Simulation summary

Calculations on monoclinic Ga₄Ag₂Ca₃ [No. 12] with r2SCAN yield a single-crystal elastic constant C11 of 98.2 GPa, a single-crystal elastic constant C12 of 40.4 GPa, a single-crystal elastic constant C13 of 25.7 GPa, a single-crystal elastic constant C22 of 113 GPa, a single-crystal elastic constant C23 of 37.1 GPa and a single-crystal elastic constant C33 of 94.4 GPa.
With r2SCAN, we obtain for monoclinic Cu₃GeO₄ [No. 8] a K/G of 3.26, a v_l of 4.89 km/s, a speed of sound (transverse waves) of 2.28 km/s, an average speed of sound of 2.57 km/s, a T_D of 337 K and a minimum lattice thermal conductivity of 1.0 W/(m K).
Calculations on hexagonal GaTa₄C₂As [No. 187] with r2SCAN yield an arsenic electric field gradient (V_zz) of -1.01 ×10²¹ V/m², an EFG asymmetry parameter η at the As site of 0.00, an As quadrupolar coupling magnitude of 7.62 MHz and a highest-frequency As NQR line of 3.81 MHz.
Calculations on trigonal Al₂Cu₃NiHf₂ [No. 156] with r2SCAN yield an average volume per atom of 14.8 A^3/atom.
With r2SCAN+rVV10 with HSE06 band edges, we obtain for 1L-ZrSe₂ supported on NiAl(110) (remark: this method failed a lab check: a barrier's change between two contacts, against spectra) an n-type Schottky barrier height of 0.267 eV and a p-type Schottky barrier height of 0.776 eV.
Calculations on orthorhombic ScSrPO [No. 26] with r2SCAN yield a Fröhlich α (electrons) of 1.72, an electron polaron binding energy of 80 meV, an electron-polaron mass m_pol of 1.5 m₀, a Fröhlich polaron coupling constant for holes of 1.28, a polaron binding energy E_p (holes) of 60 meV and a polaron mass for holes of 0.80 m₀.
With r2SCAN+rVV10, we obtain for triclinic Nb₂F₁₃ [No. 2] a VB1–VB2 splitting in the spin channel of the VBM of 0.03 eV and a splitting between the highest spin-up and highest spin-down valence states of 0.00 eV.
With HISS, we obtain for tetragonal Zn₄CaS₅ [No. 119] (at the lattice parameters of CaZn₄Se₅) a calculated E_g (direct) of 3.174 eV.
Calculations on the (010) surface of Ti3VC3N [Pmmm] with r2SCAN yield a surface energy γ of 1.58 J/m2.
Calculations on an isolated Si solute atom in tetragonal WB with r2SCAN (remark: it replaces B) yield a solution energy referenced to the solute chemical potential at saturation of 2.10 eV and a volume difference relative to the pure host of 7.5 Å³ per solute atom.
With PBEsol, we obtain for monoclinic VRbOCl₄ [No. 5] a Debye temperature from elastic wave velocities of 146.9 K.
Calculations on hexagonal Mg₃Yb₄H₁₄ [No. 189] with r2SCAN yield a m_e* of 0.91 m₀.